La2Y6Sc [P-6m2] was studied in r2SCAN, where its bulk modulus equals 34.5 GPa.